Calculated properties

r2SCAN gives La3Zn intermetallic (Immm, No. 71) a free-carrier plasma frequency of 3.63 eV, a vF,rms of 3.89 ×10⁵ m/s, a ρ0λ product of 15.6 ×10⁻¹⁶ Ω m², a minimum unscreened plasma frequency of 3.57 eV, a highest plasma frequency ωp in any direction of 3.68 eV and a figure of merit ρλ along the optimal transport axis of 15.1 ×10⁻¹⁶ Ω m².
r2SCAN+rVV10 gives Ba4Ga4SnSe12 (barium gallium tin selenide) (P-42_1c, No. 114) a shear modulus μ of 17.3 GPa, a Young modulus of 44.7 GPa, a Poisson's ratio σ of 0.30, a ρ_calc of 5.20 g/cm³, a bulk modulus of 36.4 GPa and an elastic anisotropy index Aᵁ of 0.58. Experiment gives it a density of 5.221 g/cm³ (tetragonal, calculated from X-ray cell).
OFR2 predicts that Hf3AuN (hafnium gold nitride) (Pm-3m, No. 221) (ε_biax = +1% in the (110) plane) has a V/N of 16.7 Å^3/atom.
r2SCAN gives Pd5Al6 intermetallic (Immm, No. 71) a Pd 4d orbital occupancy per atom of 9.3, a band center ε_4d − EF of occupied Pd states of -4.24 eV, an Al 3p orbital occupancy per atom of 2.1 and a band center ε_3p − EF of occupied Al states of -4.09 eV.
PBEsol predicts that TiMo5Ge2 (titanium molybdenum germanide) (P-4m2, No. 115) (at p = 4 GPa) has an electronic DOS in a window of about ±0.2 eV centered on the Fermi energy of 0.454 states/eV per atom.
r2SCAN+rVV10 gives C24H20N4O4 (P-1, No. 2) an elastic stiffness constant C44 of 15.2 GPa, an elastic stiffness constant C55 of 10.4 GPa, an elastic stiffness constant C66 of 6.3 GPa, an elastic stiffness constant C14 of -0.2 GPa, an elastic stiffness constant C15 of -1.8 GPa and an elastic stiffness constant C16 of 2.4 GPa.
r2SCAN gives PdNi2Al (P4/mmm) (-1.5% uniaxial strain along [001], other dimensions held) a lowest zone-center optical phonon frequency (negative if imaginary) of 160.1 cm^-1.
r2SCAN+rVV10 gives C12H20CoN6O8S2 (C2/m) a Nv at 300 K of 4.2e+20 cm^-3, an energy separation to the next valence band of the same spin of 0.15 eV and a depth of the opposite-spin valence-band top below the VBM of 0.83 eV.
a hydrogen-like model (on r2SCAN+rVV10's band mass) predicts that interstitial lithium in Mg3Te2Se (Cc, No. 9) (remark: a hydrogen-like estimate) has an EC − ED of 0.06 eV and a deepest defect transition level, from the nearer of the VBM and CBM of 0.06 eV.
r2SCAN gives InGa5Te4 (Cm) a calculated energy band gap of 0.00 eV.
r2SCAN predicts that YNiSiC (P4/nmm) has a V/N of 14.4 Å^3/atom.
r2SCAN gives AgCo3Pd2Se8 (silver cobalt palladium selenide) (R3m, No. 160) a CIELAB lightness L* of 75, a CIELAB a* of 0.00, a color parameter b* of 3 and a C* of 3.
r2SCAN predicts that Hf2ZrN (Pnna) has an elastic stiffness constant C44 of 83.1 GPa, an elastic stiffness constant C55 of 92.5 GPa and an elastic stiffness constant C66 of 93.7 GPa.
r2SCAN0 gives LaSiAs2P (P2_1, No. 4) a ΔEf of -0.94 eV/atom.
r2SCAN+rVV10 gives antiperovskite SnSr3O a solar absorptivity of the opaque material of 65 %, a visible light transmittance of a 10 nm film of 43 % and a mean imaginary dielectric constant ε₂ due to interband transitions at wavelengths of 800 to 2500 nm of 7.1.
SOGGA gives a neutral niobium vacancy defect (next to 12 Co, 1 Mo and 3 Nb) in Nb3MoCo8 intermetallic (P3m1, No. 156) (36-atom host supercell, chemical potentials taken from the elemental phases) (remark: doubtful: it includes the strain energy of another functional's geometry) a defect formation enthalpy ΔHf of 3.80 eV.